1. tetragonal TbSF in #129, S self-interstitial, under the most favorable growth conditions for the defect: r²SCAN with HSE06 band edges defect formation energy E^f for a mid-gap Fermi level 3.77 eV
2. orthorhombic CoSbS<sub>3</sub> in #62, F on the S site, 4c site (0.28, 0.25, 0.21), most favorable growth conditions for this defect: r²SCAN with HSE06 band edges defect formation energy E^f for a mid-gap Fermi level 1.08 eV
3. orthorhombic YGaS<sub>3</sub> in #40, S antisite on the Ga site, under the most favorable growth conditions for the defect: r²SCAN+rVV10 with HSE06 band edges (remark: further charges may be stable) defect formation energy E^f for a mid-gap Fermi level 1.31 eV
4. MgZn3O4 in Pmn21, Li on Mg's site, in the growth that favours it most: r²SCAN with HSE06 band edges (remark: further charges may be stable) defect formation energy E^f for a mid-gap Fermi level 0.69 eV
5. MgCd3Se4 in P-43m, Cd vacancy, in the growth that favours it most: r²SCAN+rVV10 with HSE06 band edges defect formation energy E^f for a mid-gap Fermi level 1.92 eV
6. MgCdZn2Se4 in I-42m, F on Se's site, in the growth that favours it most: r²SCAN+rVV10 with HSE06 band edges defect formation energy E^f for a mid-gap Fermi level 1.65 eV
7. tetragonal Sn<sub>3</sub>O<sub>4</sub> in #135, Cl on the O site, Wyckoff site 8g, x = 0.33, y = 0.83, z = 0.25, growth conditions minimizing the defect's E<sub>form</sub>: r²SCAN with HSE06 band edges (remark: further charges may be stable) defect formation energy E^f for a mid-gap Fermi level 1.42 eV
8. orthorhombic SrIn<sub>2</sub>S<sub>4</sub> in #70, Sr antisite on the In site, lattice site 32h, frac. coords 0.09 0 0.95, in the growth limit where the defect forms most readily: r²SCAN+rVV10 with HSE06 band edges (remark: further charges may be stable) defect formation energy E^f for a mid-gap Fermi level 1.44 eV
9. rhombohedral Sr<sub>2</sub>Zr<sub>7</sub>O<sub>16</sub> in #148, Sr-site vacancy, under the most favorable growth conditions for the defect: r²SCAN with HSE06 band edges (remark: further charges may be stable) defect formation energy E^f for a mid-gap Fermi level 0.60 eV